DFT results

* Hf3PN6 in Cmc21: r2SCAN+SOC (remark: The undoped crystal's own electrons and holes change the coefficient by 10 μV/K or more up to 10²¹ per cm³ at 300 K, up to 10²¹ at 600 K and up to 10²¹ at 900 K, and the second set's often at heavier doping and lower temperature too. Those values, of which some even have their sign reversed, hang on the overlap, and on giving electrons and holes the same relaxation time. r2SCAN can close a real gap. HSE06 gives these bands no gap) relaxation-time-normalized electrical conductivity of the undoped crystal parallel to the a axis at 300 K 3.6 ×10¹⁸ per Ω m s, relaxation-time-normalized electrical conductivity of the undoped crystal parallel to the a axis at 600 K 4.3 ×10¹⁸ per Ω m s, relaxation-time-normalized electrical conductivity of the undoped crystal parallel to the a axis at 900 K 5.3 ×10¹⁸ per Ω m s, intrinsic electrical conductivity in the b direction divided by the relaxation time at 300 K 4.2 ×10¹⁸ per Ω m s, intrinsic electrical conductivity in the b direction divided by the relaxation time at 600 K 4.4 ×10¹⁸ per Ω m s, intrinsic electrical conductivity in the b direction divided by the relaxation time at 900 K 4.7 ×10¹⁸ per Ω m s
* hexagonal C(0001) on top of trigonal SnS₂(0001): r2SCAN+rVV10 (remark: this method failed a lab check: work of separation) ideal work of separation (W_sep) 0.328 J/m2
* GaSb: r2SCAN+D3 E_f -0.21 eV atom⁻¹ [experimental value: formation enthalpy = -41.86 kJ/mol, or -0.2169 eV/atom (298 K)]
* PdO₂ in P6₃mc, #186, 600 K: r2SCAN+rVV10 frequency at which the normalised accumulated lattice thermal conductivity for 100 nm crystallites reaches 50% 154 1/cm, frequency at which the normalised accumulated lattice thermal conductivity for 100 nm crystallites reaches 90% 288 1/cm
* FeIr4Al3 in P4/mmm: r2SCAN meta-GGA unsigned on-site spin magnetic moment (Fe, w/ SOC) 3.41 Bohr magnetons, unsigned on-site spin magnetic moment (Ir, w/ SOC) 0.28 Bohr magnetons, total spin magnetic moment with spin-orbit coupling 4.52 μB per formula unit
* Mg₂₄Zn₄Ni₃GeO₃₂ in I4/mmm, #139: r2SCAN+U (remark: the magnetic order is undecided) site magnetic moment (max.) 1.65 Bohr magnetons, net magnetization 0.04 T, energy change from FM to the most stable non-FM ordering -61 meV per magnetic atom
* ZnIn2Cl2F2 in C2/m: r2SCAN+rVV10 conduction-band effective mass along b 0.26 m_e, me* (9° from [100]) 1.1 m_e, electron mass 9° off the ab-plane normal 5.0 m_e
* YAg3Al2 in Cmmm: r2SCAN meta-GGA cell volume per atom 19.0 Å3/atom
* Sc₂ZrIr₉ in P4/mmm, #123: r2SCAN meta-GGA Sc 3d projected DOS at the Fermi level (states/eV per Sc atom) 0.62, Zr 4d projected DOS at the Fermi level (states/eV per Zr atom) 0.60, Ir 5d projected DOS at the Fermi level (states/eV per Ir atom) 0.93
* MnRhS₄ in P2₁/c, #14: r2SCAN meta-GGA E_f -0.58 eV atom⁻¹
* Ag₂Ga₃ in Fdd2, #43: r2SCAN meta-GGA Ag–Ga nearest-neighbor distance 2.69 Å, shortest Ga–Ga distance 2.71 Å
* hexagonal Sr(101̄1) on top of cubic CaO(100): r2SCAN+rVV10 (remark: this method failed a lab check: work of separation) ideal work of separation (W_sep) 0.435 J/m2